Calculated properties

crystal & symmetry & method & result \\
\hline
MgN$_2$Zr & I4$_1$/amd, #141 & r²SCANh & calculated electronic band gap 1.62 eV \\
ordered Mg$_{0.5}$Zn$_{0.5}$Ga$_3$ & P4/mmm, #123 & r²SCAN & hyperbolic bandwidth 0.00 eV; average interband ε₂ between 800 and 2500 nm 115 \\
In$_3$SrZn$_2$ & C2/m, #12 & r²SCAN & real part of the dielectric function at 633 nm -9.6; imaginary relative permittivity (2nk) at 633 nm 27 \\
Mn3PtAs2 & I-42d & r²SCAN & heat of formation -0.40 eV atom⁻¹ \\